Calculated properties

I6LiU [P-31m, trigonal] was studied in r2SCAN+rVV10, where its ⟨V_Bader⟩(Li) equals 4.0 Å³, its ⟨V_Bader⟩(U) equals 20.4 Å³ and its ⟨V_Bader⟩(I) equals 48.9 Å³. The 119Sn Mössbauer spectrum of HfNiPdSn [F-43m, cubic] was studied in r2SCAN, where its Sn isomer shift relative to CaSnO3 or SnO2 equals 1.26 mm/s and its QS(Sn) equals 0.00 mm/s. Within r2SCAN, thorium nitride fluoride (ThNF) [R-3m, rhombohedral] (300 K) is found to have a frequency ω at which the normalized cumulative κL of 100 nm grains reaches 50% of 88 cm^-1 and a frequency ω at which the normalized cumulative κL of 100 nm grains reaches 90% of 229 cm^-1. Within r2SCAN, Co2Fe3Y [P6/mmm, hexagonal] is found to have a magnitude of the Co quadrupole coupling constant of 94.1 MHz and a maximum cobalt nuclear quadrupole resonance (NQR) frequency of 20.2 MHz. K2Na2Bi2Si2O7(CO3)2 [C2] was studied in r2SCAN+rVV10, where its me* equals 0.96 m₀. Within r2SCAN, Ba2YTiO6 [Fm-3m] is found to have a L* of 37, a color coordinate a* of 0.00, a color parameter b* of -5 and a C* of 5. Within r2SCAN, Mg4Zr3 [R-3m, rhombohedral] is found to have a red-green coordinate a* minus yellow-blue coordinate b* of -0.9. Sn_{In} in ordered In0.5Al0.5As [R3m, rhombohedral] was studied in HSE06, where its charge-state transition level (0/+) referenced to the VBM equals 1.38 eV and its charge-state transition level (0/+) under the CBM equals 0.00 eV. ordered Sr3Si0.5Ge0.5O [Imm2, orthorhombic] was studied in revPBE0, where its mean atomic volume equals 26.1 A^3/atom. Within r2SCAN+U, Ca3Mn3O24Sr5Ti5 [P1, triclinic] is found to have a me* of 0.56 m₀. Hf5S8 (20-1) [C2/m, monoclinic] (outermost layer a half-occupied layer of Hf, subsurface 4 S) was studied in r2SCAN, where its directionally averaged tensile surface stress equals -0.7 N/m. Within r2SCAN, Co3Au2HgSn2 [Fmmm] is found to have a net magnetization of 0.60 μ_B/atom. Within PBEsol, F6PdRu [R-3, rhombohedral] is found to have a mean atomic volume of 12.7 A^3/atom. ammonium hexachloropalladate ((NH4)2PdCl6) [P2_1/c, monoclinic] was studied in r2SCAN+rVV10, where its mh* (∥ a) equals 1.4 m₀, its effective mass of holes in the b direction equals 1.4 m₀ and its out-of-plane hole effective mass (⊥ ab) equals 36 m₀. Within r2SCAN+rVV10, ClFHg2In2 [Pmc2_1, orthorhombic] is found to have an unscreened Drude ħω_p of 1.87 eV, a lowest of the three principal unscreened plasma energies of 0.54 eV, a lowest plasmon frequency of 9.35 eV, an interband transition threshold of 0.52 eV, a solar absorptance of an opaque sample of 55 % and a visible light transmittance of a 10 nm film of 27 %. Within r2SCAN+U, B4BiMn3O12 [C2, monoclinic] (300 K) is found to have a frequency ω at which the normalized cumulative κL of 100 nm grains reaches 50% of 100 cm^-1 and a frequency ω at which the normalized cumulative κL of 100 nm grains reaches 90% of 347 cm^-1. Sc on Ce's site next to a vacancy of O in ceria (CeO2) [Fm-3m] was studied in HSE06 (remark: a lower state of Sc_Ce–v_O(0) may be missing; shallow levels aren't counted), where its lowest stable charge state equals 0 e. Ge on N's site in MgC20N2F28 [P-1] was studied in r2SCAN+rVV10, against HSE06's band edges, where its EC − ED equals 3.64 eV, its energy of the defect's acceptor level (E_VBM = 0) equals 3.58 eV, its energy separation between the deepest defect level and the nearest band edge equals 1.48 eV, its defect luminescence band maximum equals 2.93 eV and its defect capture barrier Eb (classical) equals 3.31 eV. Within r2SCAN, Ca5CdWO6F6 [P1] is found to have an enthalpy of formation of -3.35 eV per atom. yttrium disilicide (YSi2) [P6/mmm, hexagonal] (uniaxial [0001] strain of +1.6%) was studied in r2SCAN, where its average transverse strain equals -0.310 %. Within r2SCAN+rVV10, Ba6Br3HPd2 [C2/m, monoclinic] is found to have a reflectance at a wavelength of 450 nm of 19 %, a reflectance at a wavelength of 550 nm of 20 %, a reflectance at a wavelength of 633 nm of 29 % and a reflectance at a wavelength of 650 nm of 32 %. Within r2SCAN, Ca3NTe (110) [Pm-3m, cubic] is found to have a surface energy per unit area of 0.38 J/m^2. LiSrP [P63/mmc] (at 600 K) was studied in r2SCAN, where its ω at 50% κph accumulation equals 64 cm^-1 and its ω at 90% κph accumulation equals 191 cm^-1. Within r2SCAN, CaSbTi [P4/nmm, tetragonal] is found to have a mean atomic volume of 24.9 A^3/atom. BaMgO8Se2 [R-3, rhombohedral] was studied in r2SCAN, where its bulk modulus equals 52 GPa. matsubaraite (O22Si4Sr4Ti5) [C2/m, monoclinic] (300 K) was studied in r2SCAN, where its frequency ω at which the normalized cumulative κL of 100 nm grains reaches 50% equals 80 cm^-1 and its frequency ω at which the normalized cumulative κL of 100 nm grains reaches 90% equals 346 cm^-1. Within r2SCAN+SOC, electrons in Sr6SeS5 [C2/m] is found to have a thermopower at 900 K for a doping level of 1e+18 cm⁻³ of -637 μV K⁻¹, a thermopower at 900 K for a doping level of 1e+19 cm⁻³ of -439 μV K⁻¹, a thermopower at 900 K for a doping level of 1e+20 cm⁻³ of -246 μV K⁻¹ and a thermopower at 900 K for a doping level of 1e+21 cm⁻³ of -84 μV K⁻¹. Within r2SCAN+rVV10, Bi3K3Se8U [R-3m, rhombohedral] is found to have an occupation n_3p per K atom of 6.0, a potassium 3p band centre (filled states only, valence band top at zero) of -14.05 eV, an occupation n_6s per Bi atom of 2.0, a bismuth 6s band centre (filled states only, valence band top at zero) of -10.48 eV, an occupation n_6p per Bi atom of 2.2 and an occupation n_6d per U atom of 2.4. Within r2SCAN+rVV10, Bi2TeO6(010) [Cmce] grown on Mg3Sb2(0001) [P-3m1] is found to have a W_sep of 2.03 J/m^2, a shortest interatomic distance across the interface of 1.94 Å and a dipole potential step across the interface of 1.91 eV. Within r2SCAN, Ag2Mg3Y [C2/m, monoclinic] is found to have a resistivity × MFP, worst axis of 22.5 ×10⁻¹⁶ Ω m². geikielite (magnesium titanate) [R-3, rhombohedral] was studied in HSE06+BSE, where its binding energy Eb of the lowest-energy direct exciton equals 0.955 eV, its spectral position of the lowest-energy bright exciton equals 4.374 eV and its index of refraction at 589 nm (excitons included) equals 2.227. As measured, it has a refractive index of 2.19 (geikielite (hexagonal), mean index). Within SevenNet-0 (machine-learned potential), CaSe [P63/mmc] is found to have a mean atomic volume of 26.8 A^3/atom.